Computed values

Calculations on the K-Au-Bi compound K2AuBi (Cmcm) with r2SCAN+rVV10 yield a me* (DOS) of 0.47 m_e, an electron effective density of states (Nc) at 300 K of 8.1e+18 cm^-3, an energy separation between the two lowest conduction bands of 0.17 eV, a hole mass of 1.5 m_e, a density-of-states mass md* for holes of 1.5 m_e and an effective valence band density of states (300 K) of 4.4e+19 cm^-3.
With r2SCAN meta-GGA, we obtain for FrTe2O6 (R-3m) a zz component of the Fr electric-field-gradient tensor in its principal axis system of -2.24 ×10²¹ V/m² and an EFG asymmetry (Fr) of 0.00.
With r2SCAN+U, we obtain for lithiated spinel lithium manganese(III) oxide a zz component of the Li electric-field-gradient tensor in its principal axis system of 0.095 ×10²¹ V/m², an EFG asymmetry (Li) of 0.79, a magnitude of the Li quadrupole coupling constant of 0.091 MHz, a highest ν_NQR(Li) of 0.050 MHz, a zz component of the Mn electric-field-gradient tensor in its principal axis system of -1.59 ×10²¹ V/m² and an EFG asymmetry (Mn) of 0.42.
With DFT (PBEsol), we obtain for the Sc-Nb-Mn compound ScNb2Mn3 (P4/mmm) (P = 2 GPa) a net magnetization of 0.19 Bohr magnetons per atom.